{"compound": "AuZn5", "space_group": "P-62m", "system": "-1.5% equibiaxial strain in (0001), other strain components zero", "method": "MACE-MPA-0 (machine-learned potential)", "energy difference ΔE with respect to the unstrained lattice [meV/atom]": 4.368, "mean in-plane stress σ_∥ (positive = tensile) [GPa]": -3.255}
{"compound": "orthorhombic LaScO3", "space_group": "Pnma", "system": "+1.2% uniaxial strain along [010]", "method": "PBEsol", "energy difference ΔE with respect to the unstrained lattice [meV/atom]": 1.147, "uniaxial stress (tension positive) [GPa]": 2.315}
{"compound": "Tl3TeBr", "space_group": "C2/m", "system": "(100) biaxial strain, ε = -3%", "method": "SevenNet-l3i5 (machine-learned potential)", "energy difference ΔE with respect to the unstrained lattice [meV/atom]": 3.426, "mean in-plane stress σ_∥ (positive = tensile) [GPa]": -0.467}
{"compound": "V2AlC MAX phase", "space_group": "P63/mmc", "system": "-3% uniaxial strain along [11-20]", "method": "PET-MAD-S 1.6 (machine-learned potential)", "energy difference ΔE with respect to the unstrained lattice [meV/atom]": 10.79, "uniaxial stress (tension positive) [GPa]": -10.05}
{"compound": "AuCd-type MoPt", "system": "(001) biaxial strain, ε = -1.5%", "method": "PET-MAD-S 1.6 (machine-learned potential)", "energy difference ΔE with respect to the unstrained lattice [meV/atom]": 12.21, "mean in-plane stress σ_∥ (positive = tensile) [GPa]": -8.710}
{"compound": "MgHg4S5", "space_group": "P3m1", "system": "uniaxial [1-100] strain of -1%", "method": "MACE-MPA-0 (machine-learned potential)", "energy difference ΔE with respect to the unstrained lattice [meV/atom]": 0.340, "uniaxial stress (tension positive) [GPa]": -0.409}
{"compound": "AgCd2GaSe4", "space_group": "Cm", "system": "(010) biaxial strain, ε = -1%", "method": "r2SCAN", "energy difference ΔE with respect to the unstrained lattice [meV/atom]": 1.317, "mean in-plane stress σ_∥ (positive = tensile) [GPa]": -0.699}
{"compound": "GdYP2", "space_group": "R-3m", "system": "(0001) biaxial strain, ε = -1.2%", "method": "PET-OMat-S (machine-learned potential)", "energy difference ΔE with respect to the unstrained lattice [meV/atom]": 2.957, "mean in-plane stress σ_∥ (positive = tensile) [GPa]": -1.712}